First-principles data

We ran HSE06 on Al3InSe4 (Pm-3m) and found that its cell volume is 171.6 Å³ and its number of atoms in the cell is 8. We ran r2SCAN on CsCu3O2 (P-3m1) and found that its unit cell volume is 126.2 Å³, its number of formula units Z is 1 and its volume per atom is 21.03 Å³. When KSrBi (P4/nmm) is calculated with r2SCAN, the cell volume V is 276.7 Å³ and the number of formula units Z is 2. We ran r2SCAN on Sc2TiNi4Si4 (Immm) and found that its unit cell volume (Z = 2) is 300.3 Å³. We ran r2SCAN on WO3 (I23) and found that its unit cell volume is 428.5 Å³, its number of atoms in the cell is 32 and its volume per atom is 13.39 Å³. When V3WCo4Ge4 (Pm) is calculated with r2SCAN+rVV10, the unit cell volume is 151.3 Å³ and the number of atoms in the cell is 12. We ran r2SCAN+U on Cu3NiO6 (C2/m) and found that its volume of the conventional unit cell is 202.0 Å³ and its number of formula units Z is 2. When ErZn11Al (C2/m) is calculated with r2SCAN, the conventional cell volume (Z = 2) is 394.2 Å³ and the volume per atom is 15.16 Å³. When Nb3W2Mo2 (Fmm2) is calculated with r2SCAN, the cell volume V (28 atoms) is 466.7 Å³ and the volume per atom is 16.67 Å³. When TeMoO6 (P4/mmm) is calculated with PBE, the unit cell volume (Z = 1) is 110.2 Å³. We ran PBEsol on ScAl3O6 (R-3) and found that its unit cell volume (hexagonal axes) is 558.1 Å³ and its number of atoms in the cell is 60. When YbRhIn4 (Pmma) is calculated with r2SCAN, the cell volume is 271.8 Å³, the number of atoms in the cell is 12 and the volume per atom is 22.65 Å³. When HfZrCoNi (Amm2) is calculated with r2SCAN, the unit-cell volume (8 atoms) is 128.0 Å³ and the volume per atom is 16.00 Å³. When Cu2HfSSe2 (C2/m) is calculated with PBEsol, the volume of the unit cell (24 atoms) is 467.4 Å³ and the volume per atom is 19.47 Å³. When Heusler Ni2FeAl is calculated with TM, the unit cell volume (Z = 4) is 182.4 Å³. We ran PBEsol on AgCu (I4_1/amd) and found that its unit cell volume (8 atoms) is 112.7 Å³. When Hf2TiSnTe2S6 (Pm) is calculated with rev-vdW-DF2, the volume of the unit cell (Z = 1) is 291.1 Å³ and the volume per atom is 24.26 Å³. When ScAlN2 (R3m) is calculated with LDA, the cell volume V (hexagonal axes) is 144.4 Å³ and the number of atoms in the cell is 12. We ran WC on V2W (Fmmm) and found that its volume of the unit cell is 167.2 Å³ and its number of formula units Z is 4. When La4Zn3Cu (Pmm2) is calculated with r2SCAN, the conventional cell volume is 210.1 Å³ and the number of atoms in the cell is 8. We ran rev-vdW-DF2 on Sn3Ge3S2Se2Te2 (Cm) and found that its conventional cell volume (24 atoms) is 627.1 Å³. When Ti2VIn (P4_2/mmc) is calculated with PBE, the cell volume V is 138.9 Å³ and the number of atoms in the cell is 8. We ran PBEsol on Cs2GeCl3Br (Fmm2) and found that its volume of the unit cell is 949.6 Å³ and its number of formula units Z is 4. When La3SnO (Pm-3m) is calculated with HSE06, the cell volume (Z = 1) is 128.5 Å³.